- LiSbTe2 [R-3m]: DFT-LDA me* 0.15 m0
- Rb3SbO2Cl4 [P4/mbm]: r2SCAN meta-GGA high-frequency dielectric constant ε∞ (r2SCAN) 3.13